Compound	Space group	Functional	Diffusion Monte Carlo cohesive energy [eV per atom]
anti-Ruddlesden–Popper Ca4As2O	I4/mmm	diffusion Monte Carlo on cohesion (with LDA's fixed nodes)	4.19